DFT results

r2SCAN predicts that Ba$_{2}$RuO$_{5}$ (space group P4/mmm) has an incompressibility of 76 GPa.

In experiments on Si (diamond, Fd-3m), the bulk modulus is 97.9 GPa (isothermal). Tersoff (force field) gives hexagonal diamond elemental silicon an incompressibility of 98 GPa.

r2SCAN gives Y$_{4}$Mg$_{5}$In (space group C2/m) an incompressibility of 46 GPa.

r2SCAN predicts that NbVMo$_{6}$ (space group P4/mmm) has an incompressibility of 252 GPa.

r²SCAN+U gives TlMoF$_{4}$ (space group C2/c) an incompressibility of 30 GPa.

PET-OMAD-S (machine-learned potential) predicts that FeCoAl$_{2}$ (space group Fm-3m) (at 15 GPa) has an incompressibility of 250 GPa.

r2SCAN predicts that Hf$_{4}$Ni$_{3}$As$_{8}$ (space group P-4m2) has an incompressibility of 139 GPa.

r2SCAN gives LaCr4Al8 (space group I4/mmm) an incompressibility of 93 GPa.

r2SCAN gives Mg3Ni2Zn (space group Fd-3m) an incompressibility of 82 GPa.

r2SCAN gives BaMg2Zn (space group Cmcm) an incompressibility of 26 GPa.

PET-OMat-S (machine-learned potential) predicts that HfRh$_{2}$As$_{2}$ (space group P-3m1) has an incompressibility of 143 GPa.

r2SCAN gives K$_{3}$Ge$_{13}$Si$_{4}$ (space group Fd-3m) an incompressibility of 48 GPa.